According to r2SCAN meta-GGA, ScHf2Fe (Cmcm, #63) has a conventional cell volume (16 atoms) of 316.6 Å³ and a volume per atom of 19.79 Å³.

According to GGA-PBE, SrSO4 (P2_1/m, #11) has a cell volume V of 175.3 Å³ and a number of atoms in the cell of 12.